Simulation summary

1. gallium nitride (GaN), N_i–P_N center: hybrid DFT (HSE06) (remark: P_N–N_i(+5) has rearranged away from the named sites; P_N–N_i(+5) may not be converged; the host may rearrange around P_N–N_i(+5); shallow levels aren't counted) highest thermodynamically stable charge state 5 e
2. Cd2Zn4SeTe5 (P1), Sb substituting for Zn (site 1 of 4), 1 in 8: PBEsol+D3(BJ) calculated largest energy gap near the Fermi level 0.328 eV, calculated electronic gap between occupied and empty levels 0.000 eV
3. Sn2Ba8P (C2/m, monoclinic): DFT (r2SCAN) phosphorus 3p occupation number per atom 4.9, band center ε_3p − EF of occupied P states -2.16 eV
4. C4H4BrN2NaO3 (C2/c, monoclinic), V_C defect, site 8f at 0.21 0.05 0.67, in equilibrium with the phases into which the crystal would decompose: r²SCAN+rVV10 with HSE06 band edges defect formation energy of the +2 charge state for EF at the valence band edge 0.35 eV, defect formation energy of the 0 charge state for EF at the valence band edge 0.61 eV, defect formation energy of the -1 charge state for EF at the valence band edge 4.97 eV, defect formation energy of the -2 charge state for EF at the valence band edge 9.88 eV
5. Al2Mg2CaN4 (Cm, monoclinic): DFT (r2SCAN) (remark: signs depend on the cell's orientation) piezoelectric strain constant d31 5.4 pC/N, piezoelectric strain constant d32 -2.2 pC/N, piezoelectric strain constant d33 -5.1 pC/N, piezoelectric strain constant d35 -8.5 pC/N
6. AuSr2Ba3 (Immm, orthorhombic): DFT (r2SCAN) volume dependence of the magnetic moment, ∂ln m/∂ln V 0.96, incompressibility K 11.8 GPa
7. Cu2Pd2Ti (C2/m, monoclinic): DFT (r2SCAN) Fermi-level DOS projected onto Ti 3d orbitals (per eV per Ti atom) 1.08, Fermi-level DOS projected onto Pd 4d orbitals (per eV per Pd atom) 0.19, Fermi-level DOS projected onto Cu 3d orbitals (per eV per Cu atom) 0.090
8. ilmenite-type magnesium metagermanate: DD-RSH-CAM with spin-orbit coupling calculated difference between the lowest direct and fundamental band gaps (E_dir − Eg) in DD-RSH-CAM 0.11 eV
9. AgFeS2 (I-42d): r²SCAN and HSE06 maximum e33 over all directions 0.18 C m⁻², maximum longitudinal piezoelectric strain constant 4.6 pC/N, maximum piezoelectric strain constant in shear 8.7 pC/N, hydrostatic d coefficient magnitude 0.0 pC/N, maximum longitudinal g coefficient 45.2 mV m/N, maximum thickness-mode electromechanical coupling coefficient k_t² 0.4 %
10. CuNi7Co4 (P-3m1, trigonal): DFT (r2SCAN) Fermi-level DOS projected onto Co 3d orbitals (per eV per Co atom) 0.98, Fermi-level DOS projected onto Ni 3d orbitals (per eV per Ni atom) 0.83, Fermi-level DOS projected onto Cu 3d orbitals (per eV per Cu atom) 0.14
11. Ag3As2O8 (P-1, triclinic), V_Ag^0 defect (4-fold site), 26-atom cell: DFT-LDA density of electronic states g(E) within roughly 0.4 eV on either side of the Fermi level 0.330 states/eV per atom
12. VW3Co4Ge4 (Pm): MACE-MPA-0 (machine-learned potential) polycrystalline shear modulus in the Voigt-Reuss-Hill approximation 69.85 GPa, aggregate Young's modulus Y (VRH) 190.2 GPa, highest Γ-point phonon frequency of the simulation cell 291.4 1/cm, mixing enthalpy with respect to Pnma VCoGe and Pnma WCoGe -1.299 meV/atom, Poisson's ratio (Hill) 0.361, longitudinal wave velocity of the polycrystalline aggregate 5.211 km s⁻¹
13. Fe2Ca11N10 (Cm, monoclinic): DFT (r2SCAN) calculated density 2.87 g/cm3, decomposition energy (negative if stable) 39 meV/atom, E_coh 4.38 eV/atom
14. Hf(10-11) (P63/mmc) on SiC(110) (F-43m): r²SCAN+rVV10 minimum distance across the interface d_min 2.16 Å, interface dipole potential step ΔV -1.27 eV
15. CoTiAs (Pnma, orthorhombic): vdW-DF-cx (remark: doubtful: it includes the strain energy of another functional's geometry) formation energy -0.85 eV/atom
16. RuCo5Te12 (C2/m, monoclinic): r²SCAN+rVV10 DOS(EF) (with SOC) 0.54 per eV per atom